First-principles data

At the DFT-r2SCAN level, Ni9RuGa2 in P4/mmm shows a width of the photon-energy range with hyperbolic dispersion of 0.00 eV and an interband ε2 averaged over 800–2500 nm of 54.
According to DFT-r2SCAN, CaNiCuGe2 in I-4m2 has a width of the photon-energy range with hyperbolic dispersion of 0.00 eV and an interband ε2 averaged over 800–2500 nm of 17.